| formula | space group | case | theory | migration barrier for Na by vacancies along the easiest path, by HSE06 [eV] |
|---|---|---|---|---|
| Na2HfSi2O7 | P-1, #2 | ion: Na, by: vacancy, directions: 1 | a search for hops corrected in HSE06 (with a learned potential, which alone relaxed some or all structures) | 0.59 |